* tetragonal GaTiLaGe<sub>2</sub> in I-4m2: DFT-PBEsol resistivity times mean free path, ρλ (along c) 33.00 10⁻¹⁶ Ω m², Poisson's ratio (Hill average) 0.292, longitudinal speed of sound in a polycrystal 4.689 km/s, transverse speed of sound in a polycrystal 2.542 km/s, elastic Debye temperature 312.9 K